FeLa2P2Se (P-6m2, hexagonal) was studied in MACE-MPA-0 (machine-learned potential), where its volume of the conventional unit cell equals 187.6 Å³ and its number of atoms in the cell equals 6.
HfNbN2 (Pmma) was studied in vdW-DF-cx, where its conventional cell volume equals 88.53 Å³ and its number of formula units Z equals 2.
Rh7Ni3 (P-1, triclinic) was studied in r²SCAN, where its unit-cell volume (Z = 2) equals 259.2 Å³.
Cu2Mg4Ca (P42/mnm, tetragonal) was studied in r²SCAN, where its unit cell volume equals 293.2 Å³ and its number of atoms in the cell equals 14.
Rh2MnTi (Pmmm, orthorhombic) was studied in GGA-PBEsol, where its volume of the conventional unit cell (Z = 1) equals 55.19 Å³ and its volume per atom equals 13.80 Å³.
Within r²SCAN, AlGa4AgSe8 (P-42m, tetragonal) is found to have a conventional cell volume of 350.2 Å³ and a number of atoms in the cell of 14.
Within r²SCAN, GaIn3P4 (Pm, monoclinic) is found to have a cell volume of 194.5 Å³ and a number of formula units Z of 1.
Within r²SCAN, Au2Na2P2S6 (C2, monoclinic) is found to have a conventional cell volume (24 atoms) of 545.5 Å³.
InSiS3 (R-3) was studied in r²SCAN+rVV10, where its unit cell volume (hexagonal axes) equals 651.0 Å³ and its number of formula units Z equals 6.
Within GGA-PBEsol, K2SeCl4 (I4/mmm, tetragonal) is found to have a volume of the conventional unit cell (14 atoms) of 411.6 Å³ and a volume per atom of 29.40 Å³.
Within PET-MAD-S 1.6 (machine-learned potential), GaInCdSe2Te2 (C2, monoclinic) is found to have a volume of the conventional unit cell of 438.8 Å³, a number of formula units Z of 2 and a volume per atom of 31.34 Å³.
Within r²SCAN, Pt2RhBa6 (Pnnm, orthorhombic) is found to have a unit cell volume of 778.7 Å³, a number of atoms in the cell of 18 and a volume per atom of 43.26 Å³.
RbCdRhCl6 (P312) was studied in r²SCAN+rVV10, where its volume of the conventional unit cell (Z = 1) equals 259.6 Å³.
Within GGA-PBE, strontium copper tungstate (Sr2CuWO6) (I4/m, tetragonal) is found to have a unit cell volume of 256.0 Å³, a number of atoms in the cell of 20 and a volume per atom of 12.80 Å³.
Within PET-OMat-S (machine-learned potential), TiRuNiSi3 (R3m) is found to have a unit cell volume (hexagonal axes, 18 atoms) of 267.9 Å³.
NiHf3Sb7 (Pnma, orthorhombic) was studied in r²SCAN, where its unit cell volume (44 atoms) equals 991.3 Å³.
zinc-blende InSb (F-43m) was studied in SevenNet-0+D3(BJ) (machine-learned potential), where its volume of the unit cell (8 atoms) equals 280.6 Å³.
Cu4RhTi (F-43m, cubic) was studied in SOGGA, where its cell volume V (24 atoms) equals 293.9 Å³.
Within GGA-PBEsol, Co8W3Nb (P-4m2, tetragonal) is found to have a unit cell volume of 141.5 Å³ and a number of formula units Z of 1.
Within PET-MAD-S 1.6 (machine-learned potential), InGeSbTe4 (I-4m2) is found to have a volume of the unit cell of 433.2 Å³ and a number of formula units Z of 2.
Within r²SCAN, BiZnAg (C2/m, monoclinic) is found to have a volume of the unit cell (Z = 4) of 273.1 Å³ and a volume per atom of 22.76 Å³.
WVCS (R3m, rhombohedral) was studied in LAK, where its unit cell volume (hexagonal axes, Z = 3) equals 153.7 Å³ and its volume per atom equals 12.81 Å³.
Mo3Ta (Immm, orthorhombic) was studied in r²SCAN, where its cell volume equals 258.3 Å³ and its number of formula units Z equals 4.
Within r²SCAN, beta-trisilicon tetranitride is found to have a cell volume of 145.6 Å³ and a number of atoms in the cell of 14.
Within r²SCAN+rVV10, BiGd4O4Br (Cmmm, orthorhombic) is found to have a cell volume V (Z = 2) of 390.6 Å³.
Within GGA-PBE, Sn12Co4Ho (Im-3, cubic) is found to have a cell volume (Z = 2) of 784.7 Å³.
Within GGA-PBEsol, TiCu3LiTe4 (P-43m, cubic) is found to have a cell volume V (9 atoms) of 216.9 Å³ and a volume per atom of 24.10 Å³.
Within GGA-PBEsol, Ta2MoCoIr2Si3 (Amm2) is found to have a volume of the conventional unit cell (18 atoms) of 250.7 Å³.
AlHg2LiO4 (Pma2, orthorhombic) was studied in r²SCAN, where its conventional cell volume equals 454.1 Å³ and its number of atoms in the cell equals 32.
Within GGA-PBEsol, TlAuMg4 (I422, tetragonal) is found to have a unit cell volume (12 atoms) of 264.1 Å³ and a volume per atom of 22.01 Å³.
Ag3Ca3AsP2 (P-62m, hexagonal) was studied in PET-MAD-S 1.6 (machine-learned potential), where its cell volume equals 367.5 Å³ and its number of formula units Z equals 2.
Zn3La2Ge (Pmm2, orthorhombic) was studied in HSE06, where its volume of the unit cell (6 atoms) equals 142.6 Å³ and its volume per atom equals 23.77 Å³.